First-principles data

## Na$_{2}$SiN$_{2}$ in C2/m
GGA-PBEsol results
⟨d$_{NN}$⟩ (Si site, 2-fold coordination): 1.612 Å